RbSc(SO4)2 in R-3 by r2SCAN meta-GGA => theoretical density 3.04 g cm⁻³, decomposition energy (negative if stable) -21 meV atom⁻¹, atomisation energy per atom 5.00 eV/atom
AuTe2Br in Cmcm by r2SCAN+rVV10 => average volume per atom 29 A^3/atom
Sr3Cr2O5 in Immm by r2SCAN+U => net spin moment 0.0 μ_B/atom
Rb2LiGaF6 in R-3m by r2SCAN meta-GGA (remark: without LO-TO splitting) => top zone-centre optical mode 543 cm⁻¹
YAc3Te6 in P21/m by r2SCAN+rVV10 => formation energy per atom -1.9 eV/atom
hcp Mg, external pressure of 0.5 GPa by GGA-PBEsol (remark: without LO-TO splitting) => top zone-centre optical mode 257 cm⁻¹ [experiment: Mg (hcp, P63/mmc) at ambient pressure: highest zone-centre phonon = 7.23 THz (290 K, Γ3+ mode, from force-constant fit to measured phonon data)]
full-Heusler Ba2AuSb by r2SCAN+rVV10 => average volume per atom 34 A^3/atom
Si7P6S2 in P2/m by r2SCAN meta-GGA => formation energy per atom -0.3 eV/atom
1T-SiTe2 in P-3m1 by r2SCAN+rVV10 => average volume per atom 28 A^3/atom
ThReAl in Imm2 by r2SCAN+rVV10 => average volume per atom 20 A^3/atom
PtNiAl3 in P3m1 by PET-OMat-S (machine-learned potential) => Voigt–Reuss–Hill shear modulus 76.20 GPa, E_VRH 193.4 GPa, C11 228.3 GPa, C12 97.01 GPa, C13 80.74 GPa, C33 287.9 GPa
Sr2AlSiC6 in P-6m2 by GGA-PBEsol => net spin moment 0.0 μ_B/atom